tetragonal MgCdBeZnS<sub>4</sub> (I-4) by HSE06 → cell volume per atom 20.2 Å3/atom
tetragonal SrPtCuAs<sub>2</sub> (P4/nmm) by r²SCAN → reflection dip wavelength λ<sub>dip</sub> 490 nm, reflectance at the dip 26 %
tetragonal Sc<sub>4</sub>TiPt<sub>5</sub> (P4/mmm) by r²SCAN → incompressibility 154 GPa
Y2NiGaSi5 (Amm2) by r²SCAN → enthalpy of formation -0.50 eV per atom
hexagonal Ti(0001)/orthorhombic CaTiO<sub>3</sub>(100) Schottky contact by r²SCAN+rVV10 with HSE06 band edges (remark: this method failed a lab check: a barrier's change between two metals on one substrate) → Schottky barrier Φ<sub>n</sub> 0.159 eV, Schottky barrier Φ<sub>p</sub> 3.77 eV
orthorhombic Mg<sub>3</sub>Au<sub>2</sub>Cu (Cmmm) by r²SCAN+rVV10 → enthalpy of formation -0.40 eV per atom
2H-CuAlO<sub>2</sub>, interstitial hydrogen atom (H<sub>i</sub>), growth conditions giving the lowest defect formation energy by r²SCAN with HSE06 band edges → formation energy in the 0 charge state with the Fermi level at the valence band maximum 1.83 eV, formation energy in the -1 charge state with the Fermi level at the valence band maximum 4.30 eV
ZrCl3 (P63/mcm) by r²SCAN+rVV10 → absorption cross section per unit volume of a small sphere in water from 400 to 700 nm 11 μm²/μm³, absorption cross section per unit volume of a small sphere in water from 700 to 1350 nm 11 μm²/μm³
Hf3Mo (Immm) by r²SCAN → nearest-neighbour bond length d(Hf–Mo) 2.74 Å
monoclinic C<sub>2</sub>H<sub>8</sub>IN (C2/m), at 1.5 gigapascals by PET-OMAD-S+D3(BJ) (machine-learned potential) (remark: doubtful: it relaxed to a cell whose proportions differ from the given one's by over 8%; without LO-TO splitting) → highest optical phonon frequency at Γ 3044 cm^-1
FeN (Pmmn) by r²SCAN → electron effective mass along the c axis 2.1 mₑ, m<sub>e</sub>* along b 3.0 mₑ, electron effective mass along the a axis 3.8 mₑ
I4/mmm In(101) on Fm-3m Pt(111), fit 2 by r²SCAN+rVV10 → interface separation energy 3.18 J/m2, d<sub>min</sub> (film–substrate) 2.62 Å, ΔΦ (In relative to Pt) -1.89 eV